First-principles data

Calculations on Al3Cu2NiSc3 [P-62m, No. 189] with r2SCAN yield a shear modulus of 47.1 GPa, a Young's modulus of 123 GPa, a Poisson ratio (ν) of 0.31, a crystallographic density Dx of 4.57 g/cm³, a K of 108 GPa and an elastic anisotropy index Aᵁ of 5.3.
Calculations on B4MgMn [P6/mmm, No. 191] with r2SCAN (remark: the magnetic order is undecided) yield a maximum local magnetic moment of 3.12 μ_B, a μ0M of 0.00 T, an absolute value of the spin polarization at EF of 0.00 % and an energy of the lowest non-ferromagnetic order relative to the ferromagnetic state of -3 meV per magnetic atom.
With r²SCAN+rVV10, we obtain for As2K2S6Sn [P-3, No. 147] a number of 3p electrons per potassium atom in filled states of 6.0, a potassium 3p band centre (filled states only, valence band top at zero) of -12.96 eV, a number of 5s electrons per tin atom in filled states of 1.2, a tin 5s band centre (filled states only, valence band top at zero) of -7.91 eV, a number of 5p electrons per tin atom in filled states of 2.0 and a number of 4s electrons per arsenic atom in filled states of 1.7.
With r²SCAN+rVV10 and r²SCAN, we obtain for TeSe3O [P1] (remark: signs depend on the cell's orientation) a piezo constant e21 of -0.14 C m⁻², a piezo constant e22 of 0.94 C m⁻², a piezo constant e23 of 0.80 C m⁻², a piezo constant e24 of 0.25 C m⁻², a piezo constant e25 of -0.09 C m⁻² and a piezo constant e26 of 0.20 C m⁻².
With r²SCAN with HSE06 band edges, we obtain for C on O's site in RbZr2(PO4)3 [R-3c] (site 36f at 0.05 0.21 0.2) (remark: further charges may be stable) a ZPL position for hole capture by a center of charge -1 of 4.01 eV, a relaxation energy E_rel (hole capture, initial charge -1) of 1.25 eV, an average vibrational quantum for hole capture by a center of charge -1 of 81 meV, a classical barrier height Eb for nonradiative h⁺ capture at q = -1 of 1.52 eV, an emission maximum assuming radiative hole capture by a center of charge -1 of 2.76 eV and an emission linewidth at 300 K for hole capture by the -1 charge state of 0.78 eV.
Calculations on Ga3Pd9Sr [C2/m, No. 12] with r2SCAN yield a Fermi-level DOS projected onto Sr 4d orbitals (per eV per Sr atom) of 0.22, a Fermi-level DOS projected onto Pd 4d orbitals (per eV per Pd atom) of 0.30, a Fermi-level DOS projected onto Ga 4s orbitals (per eV per Ga atom) of 0.071 and a Fermi-level DOS projected onto Ga 4p orbitals (per eV per Ga atom) of 0.34.
Calculations on TiRhPt6 [P4/mmm] with r2SCAN yield an electric field gradient Vzz at Ti of -0.81 ×10²¹ V/m², a Ti quadrupolar asymmetry parameter ηQ of 0.00, a magnitude of the Ti quadrupole coupling constant of 4.82 MHz, a frequency of the uppermost Ti NQR line of 1.03 MHz, an electric field gradient Vzz at Rh of -1.29 ×10²¹ V/m² and a Rh quadrupolar asymmetry parameter ηQ of 0.00.
With GFN1-xTB (tight binding), we obtain for ε-CoSi (uniaxially strained by +2.4% along [110], zero transverse strain) a lowest zone-center optical phonon frequency (negative if imaginary) of 155.8 cm⁻¹.
With r²SCAN+rVV10, we obtain for NiS2 [R-3m, No. 166] an E_hull of 143 meV per atom, a cohesive energy per atom of 4.00 eV/atom and a crystallographic density Dx of 3.66 g/cm³. As measured, NiS2 (Pa-3) has a density of 4.435 g/cm³ (300 K).
Calculations on Au2BiPd9 [P4/mmm, No. 123] with r2SCAN yield an interband imaginary permittivity ε″ at 3 eV of 11 and an interband imaginary permittivity ε″ at 5 eV of 5.3.
With PBEsol, we obtain for Ge7SiSn4 [P3m1, No. 156] a ΔEf of 0.1 eV/atom.
With HSE06 with spin–orbit coupling, we obtain for electrons in CuScHfSe4 [Imma] a Seebeck coefficient (1e+18 cm⁻³ doping, 600 K) of -390 μV K⁻¹, a Seebeck coefficient (1e+19 cm⁻³ doping, 600 K) of -233 μV K⁻¹ and a Seebeck coefficient (1e+20 cm⁻³ doping, 600 K) of -93 μV K⁻¹.
With r2SCAN, we obtain for AgAl2Sc [P4/mmm, No. 123] a CIELAB lightness L* of 78, a CIELAB a* of 0.00, a b* value of -1 and a C* (CIELAB color) of 1.
With MS0, we obtain for Au8Sn3 [C2/m, No. 12] a computed E_gap of 0.0 eV.
Calculations on AuCa2Cu3Ga4 [P-4m2, No. 115] with r2SCAN yield a reflectivity at 450 nm of 68 %, a reflectivity at 550 nm of 74 %, a reflectivity at 633 nm of 76 % and a reflectivity at 650 nm of 76 %.
Calculations on AlBe2F7 [P312, No. 149] (temperature: 300, grain: 20) with r2SCAN yield a lattice contribution to the thermal conductivity at 300 K, maximized over direction (Boltzmann equation, r2SCAN functional) of 10.20 W/m-K, an isotropic average of the lattice thermal conductivity tensor at 300 K without isotopic disorder (phonon Boltzmann equation, r2SCAN meta-GGA) of 9.88 W/m-K, a relative weight of four-phonon processes in the scattering of heat-conducting phonons at 300 K (r2SCAN Boltzmann transport) of 10.9 %, a r2SCAN BTE mean free path Λ50 at 50% thermal conductivity accumulation at 300 K of 40.9 nm, a κph,a (300 K, r2SCAN BTE) of 10.20 W/m-K and a BTE-calculated b-direction phonon thermal conductivity κph at 300 K in r2SCAN of 10.20 W/m-K.
Calculations on the Te 3d level in sulvanite-type Cu3Te4V (reference: NiTe2, in space group 164) with r2SCAN yield a binding energy EB (E_VBM = 0) of 572.55 eV, a shift in binding energy of -0.07 eV, an initial-state contribution to the core-level shift of -0.83 eV and a final-state part of the XPS binding energy shift of 0.77 eV.
With r2SCAN, we obtain for the Sc2Pt/InAlAs2 (001) interface an interfacial energy of -0.26 J/m².
With r²SCAN+rVV10 with HSE06 band edges, we obtain for Sr3P2O8 (0001) on a RuAl2 (001) substrate a VBO (Sr3P2O8 relative to RuAl2) of -4.21 eV and a CBO (Sr3P2O8 relative to RuAl2) of 2.73 eV.
Calculations on CrP2O8 [C2/c] with r2SCAN yield an average QTAIM charge of Cr of 2.21 e, an average QTAIM charge of P of 3.88 e and an average QTAIM charge of O of -1.25 e.
Calculations on an oxygen vacancy defect next to oxygen-site nitrogen in hexagonal La2O3 with HSE06 (remark: a level of N_O–v_O may be missing) yield an E(4+/2+) - E_VBM of 1.78 eV, an E_CBM - E(4+/2+) of 3.53 eV, an E(2+/+) - E_VBM of 1.98 eV, an E_CBM - E(2+/+) of 3.33 eV, an E(+/0) - E_VBM of 3.80 eV and an E_CBM - E(+/0) of 1.50 eV.
With r²SCAN+rVV10, we obtain for the (100) surface of C24H32CuN4O6 [P-1] (ending in H (out of CH3) over H (out of CH2), CH (out of CH2), H, CO, CH2 (out of CH3) and H) a local moment on the copper atoms nearest the surface of 0.66 μ_B.
Calculations on Hf4N3Se2 [R-3m, No. 166] with r2SCAN yield a volume of 15 Å3/atom.
Calculations on CoNi4Ga5 [P4/mmm] with r2SCAN yield an interband imaginary permittivity ε″ at 3 eV of 8.4 and an interband imaginary permittivity ε″ at 5 eV of 8.7.